RhIn2 [I4/mcm] | AM05 | unit cell volume: 236.4 Å³ | number of formula units Z: 4
TiZrLiSi2 [P42/mnm] | PBE | unit cell volume (20 atoms): 328.8 Å³ | volume per atom: 16.44 Å³
InGeTe [R-3m] | rev-vdW-DF2 | unit cell volume (hexagonal axes, 18 atoms): 570.1 Å³ | volume per atom: 31.67 Å³
Ba3Ag3In2 [Cmcm] | r2SCAN | unit cell volume (Z = 4): 1026 Å³